DFT results

- Al8Zn16Ag7LiO32 in I-42m: r2SCANh unit cell volume 1523 Å³, number of atoms in the cell 128, volume per atom 11.90 Å³
- Pd-Sn compound PdSn4 in P4/nbm: r2SCAN cell volume 243.4 Å³, number of formula units Z 2
- SiO2 in P-62c: r2SCAN unit-cell volume (Z = 6) 338.2 Å³
- MnCoB2 in Pmc21: PBEsol unit cell volume (8 atoms) 62.50 Å³, volume per atom 7.813 Å³